Crystal & Symmetry & Functional & Total spin moment per formula unit [μB] \\
\hline
Hf₇Sr₂O₁₆ & R3̄, rhombohedral & r2SCAN+rVV10 & 0.00 \\